Task: estimate the the study of a defect (r2SCAN, against HSE06's band edges) result for an O vacancy in lithium indium oxide (Li₁₇In₂₁O₄₀) (space group P1, #1).
Answer: energy to form one oxygen vacancy in the most reducing (O-poor) limit, with the Fermi level at the centre of the band gap -1.28 eV